Computed values

[r2SCAN+rVV10] LaPt2(111)/B6O(0001): shortest interatomic distance across the interface = 2.38 Å, interface dipole = -1.19 eV
[r2SCAN+rVV10] AuSn(0001)/Au2O3(110): shortest interatomic distance across the interface = 1.97 Å
[r2SCAN+rVV10] PdTe(0001)/tetragonal HfO2(101): shortest interatomic distance across the interface = 2.15 Å
[r2SCAN+rVV10] Sn(100)/AlInN2(100) [wurtzite (11-20)]: shortest interatomic distance across the interface = 2.19 Å, interface dipole = 0.61 eV
[r2SCAN+rVV10] ZnSe(110)/LiO(10-12), fit 3: shortest interatomic distance across the interface = 1.96 Å
[r2SCAN+rVV10] YSi(001)/Ag2BaGeS4(100): shortest interatomic distance across the interface = 2.27 Å, interface dipole = -1.34 eV
[r2SCAN+rVV10] InP(100)/cubic CdSe(100), fit 4: shortest interatomic distance across the interface = 2.52 Å
[r2SCAN+rVV10] Im-3m Ta(100) on I-42d MgSiAs2(110): shortest interatomic distance across the interface = 2.51 Å, interface dipole = -0.746 eV
[r2SCAN+rVV10] HoRh(111)/hexagonal MoS2(0001): shortest interatomic distance across the interface = 2.30 Å, interface dipole = -0.72 eV
[r2SCAN+rVV10] P63/mmc Mg(10-11) on Fm-3m MgO(100), fit 2: shortest interatomic distance across the interface = 2.20 Å, interface dipole = 2.04 eV
[r2SCAN+rVV10] P-62m TaN(11-20) on Fm-3m NiO(100): shortest interatomic distance across the interface = 1.95 Å
[r2SCAN+rVV10] Fm-3m LuS(100) on I4/m XeIF7(001): shortest interatomic distance across the interface = 1.90 Å, interface dipole = -4.44 eV